Calculated properties

Q: What does HSE06, on rev-vdW-DF2's cells give for ThPtS2 (P3m1, trigonal)?
A: The change in the HSE06 band gap for 1% of stretch in the plane is -33.1 meV.